KGdP$_{2}$O$_{7}$ (space group C2, No. 5) by r2SCAN → energy above hull 47 meV/atom, cohesive energy 5.70 eV/atom, density 3.95 g/cm³
MgZnS2 (space group P3m1) by r2SCAN → energy above hull 32 meV/atom, cohesive energy 3.57 eV/atom, density 3.02 g/cm³
CsSrVBr$_{6}$ (space group P312, No. 149) by r²SCAN+U+rVV10 → energy above hull 91 meV/atom, density 3.48 g/cm³
C$_{12}$H$_{8}$O$_{2}$N$_{4}$ (space group C2/m, No. 12) by r²SCAN+rVV10 → energy above hull 347 meV/atom, cohesive energy 5.24 eV/atom, density 1.65 g/cm³
CuClF$_{4}$ (space group P2/c, No. 13) by r²SCAN+rVV10 → energy above hull 88 meV/atom, cohesive energy 2.73 eV/atom, density 3.36 g/cm³
Na$_{4}$LaY$_{3}$Te$_{8}$ (space group R-3m, No. 166) by r²SCAN+rVV10 → energy above hull 5 meV/atom, cohesive energy 4.20 eV/atom, density 4.94 g/cm³, formation energy with spin-orbit coupling -1.581 eV/atom
ZnNi$_{7}$Fe$_{16}$O$_{32}$ (space group P1, No. 1) by r²SCAN+U → energy above hull 3 meV/atom, density 5.33 g/cm³
Sr$_{2}$AlUS$_{6}$ (space group P2$_{1}$/c, No. 14) by r2SCAN → energy above hull 46 meV/atom, cohesive energy 4.89 eV/atom, density 4.53 g/cm³, formation energy with spin-orbit coupling -1.864 eV/atom
Cs$_{2}$AgSb (space group Cmcm, No. 63) by r²SCAN+rVV10 → energy above hull 0.0 meV/atom, cohesive energy 2.38 eV/atom, density 5.04 g/cm³, formation energy with spin-orbit coupling -0.504 eV/atom
Na3In2(PO4)3 (space group C2/c) by r2SCAN → energy above hull 0.0 meV/atom, cohesive energy 4.97 eV/atom, density 4.04 g/cm³; vs measured: density = 4.048 g/cm³ (monoclinic, X-ray density)
NaLaBe$_{2}$H$_{8}$ (space group P-3, No. 147) by r2SCAN → energy above hull 1 meV/atom, cohesive energy 2.97 eV/atom, density 2.36 g/cm³
Tl$_{5}$AuBr$_{8}$ (space group I-4, No. 82) by r²SCAN+rVV10 → energy above hull 42 meV/atom, cohesive energy 2.67 eV/atom, density 6.75 g/cm³, formation energy with spin-orbit coupling -0.654 eV/atom
K$_{4}$SnAs$_{2}$F$_{14}$ (space group P-1, No. 2) by r2SCAN → energy above hull 0.0 meV/atom, cohesive energy 3.93 eV/atom, density 3.42 g/cm³, formation energy with spin-orbit coupling -2.753 eV/atom
BaSrMgP$_{2}$ (space group Cmc2$_{1}$, No. 36) by r²SCAN+rVV10 → energy above hull 49 meV/atom, cohesive energy 3.82 eV/atom, density 3.66 g/cm³
K$_{3}$NaVBr$_{6}$ (space group R-3m, No. 166) by r²SCAN+U+rVV10 → energy above hull 53 meV/atom, density 3.10 g/cm³
Sr$_{6}$FeN$_{5}$ (space group P6$_{3}$/mcm, No. 193) by r2SCAN → energy above hull 19 meV/atom, cohesive energy 4.02 eV/atom, density 4.38 g/cm³
CaTiW(PO$_{4}$)$_{3}$ (space group Cc, No. 9) by r²SCAN+U → energy above hull 14 meV/atom, density 3.85 g/cm³
Yb(CH3ON)2(HCO2)3 (space group C2) by r2SCAN → energy above hull 120 meV/atom, cohesive energy 4.75 eV/atom, density 2.73 g/cm³, formation energy with spin-orbit coupling -1.016 eV/atom
Cs4K3Au3O2 (space group Immm) by r2SCAN → energy above hull 47 meV/atom, cohesive energy 2.49 eV/atom, density 4.85 g/cm³, formation energy with spin-orbit coupling -0.692 eV/atom
Cu$_{3}$CrO$_{6}$ (space group R-3, No. 148) by r2SCAN → energy above hull 191 meV/atom, cohesive energy 4.21 eV/atom, density 5.86 g/cm³
Bi$_{3}$AlMo$_{2}$O$_{12}$ (space group C2/c, No. 15) by r2SCAN → energy above hull 1 meV/atom, cohesive energy 5.10 eV/atom, density 7.06 g/cm³, formation energy with spin-orbit coupling -1.916 eV/atom
Tl2OsCl2F4 (space group C2/m) by r2SCAN → energy above hull 21 meV/atom, cohesive energy 3.69 eV/atom, density 6.12 g/cm³, formation energy with spin-orbit coupling -1.608 eV/atom
C18H10N4 (space group C2/c) by r²SCAN+rVV10 → energy above hull 322 meV/atom, cohesive energy 5.50 eV/atom, density 1.40 g/cm³
BaErCuTe$_{2}$Se (space group Cmcm, No. 63) by r²SCAN+rVV10 (remark: 4f levels left out) → energy above hull 0.0 meV/atom, density 6.88 g/cm³, formation energy with spin-orbit coupling -1.586 eV/atom
α-cadmium phosphide by r2SCAN → energy above hull 0.0 meV/atom, cohesive energy 2.15 eV/atom, density 5.56 g/cm³; vs measured: density = 5.6 g/cm³ (tetragonal Zn3P2 type, X-ray)
V$_{3}$O$_{5}$F (space group P-1, No. 2) by r²SCAN+U → energy above hull 35 meV/atom, density 4.55 g/cm³
Na$_{2}$TiSnF$_{8}$ (space group Cmmm, No. 65) by r2SCAN → energy above hull 91 meV/atom, cohesive energy 4.54 eV/atom, density 3.41 g/cm³, formation energy with spin-orbit coupling -3.107 eV/atom
KSr$_{2}$AcSe$_{4}$ (space group P2/m, No. 10) by r²SCAN+rVV10 → energy above hull 38 meV/atom, cohesive energy 4.64 eV/atom, density 4.97 g/cm³, formation energy with spin-orbit coupling -2.202 eV/atom
PuHBr4 (space group P-1) by r²SCAN+rVV10 → energy above hull 57 meV/atom, cohesive energy 3.32 eV/atom, density 5.13 g/cm³, formation energy with spin-orbit coupling -1.303 eV/atom
orthorhombic ordered FrI0.2Br0.8 (space group Immm) by r²SCAN+rVV10 → energy above hull 60 meV/atom, density 4.99 g/cm³, formation energy with spin-orbit coupling -1.880 eV/atom
CsMg$_{2}$In$_{2}$Cl$_{7}$ (space group R32, No. 155) by r²SCAN+rVV10 → energy above hull 120 meV/atom, cohesive energy 3.33 eV/atom, density 2.56 g/cm³
YAlSe$_{3}$ (space group Cm, No. 8) by r²SCAN+rVV10 → energy above hull 52 meV/atom, cohesive energy 4.78 eV/atom, density 4.24 g/cm³